r2SCAN meta-GGA gives SrTa4O11 (P6322) an average linear TEC at T = 1000 K of 6.3 10⁻⁶/K and an average linear TEC at T = 1300 K of 6.4 10⁻⁶/K.

r2SCAN meta-GGA gives a random alloy of Sc0.5Zr0.5Ir3B4 (P63/m) a ΔH_mix of -4.7 meV atom⁻¹, a solid-solution interaction parameter W of -0.150 eV per shared site, a total spin moment per atom of 0.00 Bohr magnetons per atom, a volumetric mass density of 13.14 g/cm3 and a relative volume of mixing ΔV_mix/V_Vegard of 0.0 %.

r2SCAN meta-GGA gives ordered LaIn0.5Al1.5 (Fmmm) a formation energy from the elements of -0.55 eV/atom.

r2SCAN meta-GGA gives Ni8PtP2 (Cm) a ħω_p of 2.62 eV, an RMS Fermi velocity of 1.99 ×10⁵ m/s, an interconnect figure of merit ρλ of 15.3 ×10⁻¹⁶ Ω m², a lowest plasma frequency ω_p of 2.09 eV, a largest principal plasma frequency of 3.36 eV and an electrical resistivity times electron mean free path (ρ·λ) for transport along the best axis of 9.65 ×10⁻¹⁶ Ω m².

r2SCAN meta-GGA predicts that Al2GeSe (I-42d) (remark: signs depend on the cell's orientation) has an electronic contribution to the Pockels coefficient r63 of 2.35 pm/V and an electronic contribution to the Pockels coefficient r41 of 2.26 pm/V.

r2SCAN meta-GGA predicts that La2FeRuAs2O2 (P-4m2) has a ⟨q_Bader⟩(La) of 2.00 e, a ⟨q_Bader⟩(Fe) of 0.51 e, a ⟨q_Bader⟩(Ru) of -0.27 e, a ⟨q_Bader⟩(As) of -0.77 e and a ⟨q_Bader⟩(O) of -1.35 e.

r2SCAN meta-GGA predicts that TiPdPtGa (F-43m) has a ⟨q_Bader⟩(Ti) of 1.58 e, a ⟨q_Bader⟩(Pd) of -0.69 e, a ⟨q_Bader⟩(Pt) of -1.37 e and a ⟨q_Bader⟩(Ga) of 0.49 e.

r²SCAN+SOC gives electrons in Zn3Se2S (Cc) a thermoelectric power (TEP) at 900 K with doping of 1e+18 per cubic centimetre of -397 μV K⁻¹, a thermoelectric power (TEP) at 900 K with doping of 1e+19 per cubic centimetre of -209 μV K⁻¹ and a thermoelectric power (TEP) at 900 K with doping of 1e+20 per cubic centimetre of -73 μV K⁻¹.

r2SCAN meta-GGA predicts that RhSbS (P213) (remark: signs depend on the cell's orientation) has an e14 of -0.11 C m⁻².

r2SCAN meta-GGA predicts that ScZnSi (P63/mmc) has an electric field gradient V_zz at Sc of -1.33 ×10²¹ V/m², an EFG asymmetry parameter η at the Sc site of 0.00, a modulus of the scandium nuclear quadrupole coupling e²Qq/h of 7.10 MHz, a highest nuclear quadrupole resonance frequency of scandium of 1.52 MHz, an electric field gradient V_zz at Zn of 4.89 ×10²¹ V/m² and an EFG asymmetry parameter η at the Zn site of 0.00.

r²SCAN+rVV10 shifted to the HSE06 gap gives InAlSeS2 (Cmc21) a long-wavelength limit of the optical refractive index n_∞ of 2.46, an electronic part of the relative permittivity (ε_el) of 6.03, a real refractive index (589 nm) of 2.62, a long-wavelength refractive-index anisotropy of 0.069, a birefringence at 589 nm of 0.068 and a direct absorption onset at α = 1 μm⁻¹ of 2.78 eV.

r²SCAN+rVV10 predicts that InTeSe3 (P21/m) has an imaginary dielectric function ε_2 (interband only) at 0.5 eV of 2.2, an imaginary dielectric function ε_2 (interband only) at 0.75 eV of 3.1, an imaginary dielectric function ε_2 (interband only) at 1 eV of 5.5, an imaginary dielectric function ε_2 (interband only) at 1.25 eV of 9.6, an imaginary dielectric function ε_2 (interband only) at 1.5 eV of 13 and an imaginary dielectric function ε_2 (interband only) at 2 eV of 21.

r2SCAN meta-GGA gives Ba2SnS4 (P21/c) a volumetric mass density of 4.21 g/cm3, a formation energy with respect to competing phases of -7 meV atom⁻¹ and an energy of cohesion of 4.42 eV/atom. Experiment gives it a density of 4.24 g/cm³ (α, monoclinic, X-ray diffraction).

HISS gives Sc2MoO6 (P42/mnm) an average electron effective mass of 2.37 m₀.

LAK gives Ti2GaN MAX phase a volume of 13.3 A^3/atom.

r²SCAN with HSE06 band edges gives a Cl-for-O substitution in high-temperature clinoenstatite (MgSiO3) (site 8f at 0.12 0.25 0.16) (remark: further charges may be stable) a zero-phonon energy for hole capture at a centre of charge -1 of 5.23 eV, a Franck–Condon shift for hole capture at charge -1 of 1.90 eV, a mean phonon energy ħω for hole capture at q = -1 of 81 meV, a lower-bound Huang-Rhys factor for capture of a hole by the defect with charge -1 of 23.3, a classical activation energy for non-radiative capture of a hole by the defect with charge -1 of 1.46 eV and an emission maximum assuming radiative hole capture by a center of charge -1 of 3.33 eV.